- Pd7PtAu4 (P-1): DFT-r2SCAN unsigned on-site spin magnetic moment (Pd, w/ SOC) 0.00 Bohr magnetons, unsigned on-site spin magnetic moment (Pt, w/ SOC) 0.00 Bohr magnetons, total spin magnetic moment with spin-orbit coupling 0.00 μB per formula unit
- Sr4Ta3VO12 (Im-3m): r2SCAN+U unsigned on-site spin magnetic moment (V, w/ SOC) 1.91 Bohr magnetons, total spin magnetic moment with spin-orbit coupling 2.03 μB per formula unit